When MnPd8Ge2 (#8) is calculated with DFT-r2SCAN, the unit cell volume is 335.7 Å³ and the number of atoms in the cell is 22.
We ran HSE06+D3 on CTe2 (#136) and found that its conventional cell volume (6 atoms) is 245.6 Å³.
When rutile HfO2 is calculated with DFT-PBEsol, the unit cell volume (Z = 2) is 73.46 Å³.
When BaYSe2F (P4/mmm) is calculated with PET-MAD-S 1.6+D3(BJ) (machine-learned potential), the cell volume (Z = 1) is 135.0 Å³ and the volume per atom is 27.00 Å³.
We ran DFT (LDA) on BaSr (#187) and found that its cell volume V is 102.5 Å³ and its number of formula units Z is 1.
When MgGe8Te2 (#164) is calculated with r2SCAN+rVV10, the conventional cell volume (Z = 1) is 272.6 Å³ and the volume per atom is 24.78 Å³.
When CaCu2SiS4 (#121) is calculated with DFT (LDA), the unit-cell volume (16 atoms) is 299.5 Å³.
We ran SevenNet-0 (machine-learned potential) on TaNb2Co2Al7 (Cm) and found that its conventional cell volume is 364.4 Å³ and its number of atoms in the cell is 24.
When Sc4SiTe2 (#140) is calculated with DFT-PBE, the volume of the conventional unit cell is 645.1 Å³ and the number of atoms in the cell is 28.
When TaSnS2 (#194) is calculated with PET-MAD-S 1.6 (machine-learned potential), the cell volume (8 atoms) is 168.9 Å³.
When RbBi2 (Fd-3m) is calculated with PET-OMat-S (machine-learned potential), the unit cell volume (24 atoms) is 912.5 Å³.
We ran MACE-MPA-0 (machine-learned potential) on Ti2TaNb3Mn6 (I4mm) and found that its volume of the unit cell is 337.4 Å³ and its number of formula units Z is 2.
We ran DFT-r2SCAN on Ni5Pt3O12 (#161) and found that its cell volume V (hexagonal axes, 120 atoms) is 1205 Å³.
We ran SevenNet-l3i5 (machine-learned potential) on KLaTiO4 (#107) and found that its unit-cell volume is 194.0 Å³ and its number of formula units Z is 2.
When LaPd2Cd3 (P6/mmm) is calculated with DFT-PBEsol, the unit cell volume is 125.2 Å³, the number of formula units Z is 1 and the volume per atom is 20.86 Å³.
When Sc2SiSe (#123) is calculated with PET-OMat-S (machine-learned potential), the conventional cell volume is 81.86 Å³ and the number of atoms in the cell is 4.
We ran DFT-PBEsol on MoSi2-type Hf2Cu (I4/mmm) and found that its cell volume V (Z = 2) is 108.1 Å³.
When Hf2ZrSSe5 (P3m1) is calculated with MACE-MPA-0+D3(BJ) (machine-learned potential), the unit cell volume is 214.4 Å³, the number of formula units Z is 1 and the volume per atom is 23.82 Å³.
We ran DFT-PBEsol on NbPtGa (#216) and found that its unit-cell volume is 215.4 Å³, its number of atoms in the cell is 12 and its volume per atom is 17.95 Å³.
We ran DFT-r2SCAN on Na4AgAu (#124) and found that its unit-cell volume (12 atoms) is 308.0 Å³.
When orthorhombic LaFeO3 (#62) is calculated with BLYP, the conventional cell volume (Z = 4) is 257.6 Å³.
When cubic SrRuO3 (#221) is calculated with DFT-r2SCAN, the conventional cell volume (5 atoms) is 61.74 Å³ and the volume per atom is 12.35 Å³.
When ordered Cd2NiSe1.5Te1.5 (#6) is calculated with DFT-PBE, the volume of the unit cell (12 atoms) is 345.1 Å³ and the volume per atom is 28.76 Å³.
When TlIn4I2Br3 (#44) is calculated with DFT-r2SCAN, the cell volume (Z = 2) is 779.1 Å³.